Simulation summary

As4BeGe2Mg [#121]
functional: r2SCAN
unit-cell volume (16 atoms): 353.0 Å³
volume per atom: 22.07 Å³

RbNbF6 [R-3]
functional: r2SCAN
unit-cell volume (hexagonal axes, 24 atoms): 387.8 Å³

Br6K2Se [#225]
functional: PBEsol
unit-cell volume: 1109 Å³
number of atoms in the cell: 36
volume per atom: 30.81 Å³

KMnCO3F [P-6m2]
functional: PET-OMat-S (machine-learned potential)
remark: not the ground state
unit-cell volume (Z = 1): 95.64 Å³
volume per atom: 13.66 Å³